First-principles data

DFT (r2SCAN) gives Ru3Co (Pmm2) a volume of the unit cell (Z = 1) of 51.55 Å³. r2SCAN+rVV10 predicts that KOH·4H2O (Cmm2) has a volume of the unit cell (30 atoms) of 227.7 Å³. PET-OMat-S (machine-learned potential) gives TaNbN2 (Pmm2) a volume of the unit cell of 44.13 Å³ and a number of atoms in the cell of 4. DFT (r2SCAN) predicts that Mn2Pd3 (I4/mmm) has a volume of the unit cell (10 atoms) of 147.6 Å³. r2SCAN+U predicts that Li5Fe3Sb2O10 (P1) has a volume of the unit cell of 412.4 Å³, a number of atoms in the cell of 40 and a volume per atom of 10.31 Å³. DFT (r2SCAN) predicts that SrMg2Pt (R3m) has a volume of the unit cell (hexagonal axes) of 316.0 Å³ and a number of formula units Z of 3. RPBE gives Cr2GaC (P63/mmc) a volume of the unit cell (8 atoms) of 92.32 Å³. PET-MAD-S 1.6+D3(BJ) (machine-learned potential) gives BaYO2Cl (P4mm) a volume of the unit cell of 114.7 Å³, a number of atoms in the cell of 5 and a volume per atom of 22.93 Å³. r2SCAN+rVV10 gives FrSnP (P63mc) a volume of the unit cell (6 atoms) of 204.8 Å³. DFT (PBEsol) gives CuAu-ordered CuGaS2 a volume of the unit cell (4 atoms) of 74.28 Å³. DFT (PBE) predicts that SrAg2Ge2 (I4/mmm) has a volume of the unit cell of 220.9 Å³ and a number of formula units Z of 2. r2SCAN+D4 predicts that ZnAsO2Cl (P4mm) has a volume of the unit cell of 77.70 Å³ and a number of formula units Z of 1. DFT (PBEsol) predicts that NaCl-type YSb has a volume of the unit cell of 228.6 Å³ and a number of formula units Z of 4. r2SCAN+rVV10 gives Ti7NbN8 (Fm-3m) a volume of the unit cell of 613.8 Å³, a number of formula units Z of 4 and a volume per atom of 9.590 Å³. r2SCAN+rVV10 predicts that C15H16O2S2 (P-1) has a volume of the unit cell (Z = 2) of 662.2 Å³. PET-OMat-S (machine-learned potential) gives MnFeAs (P4/nmm) a volume of the unit cell of 81.83 Å³, a number of formula units Z of 2 and a volume per atom of 13.64 Å³.